Computed values

GGA-PBEsol predicts that LiBrF2 (space group R-3m) (remark: doubtful) has a hole mass (harmonic mean over directions) of 0.910 m_e.
MS1 gives MgBeSn₂P₄ (space group I4̄) a hole mass (harmonic mean over directions) of 0.292 m_e.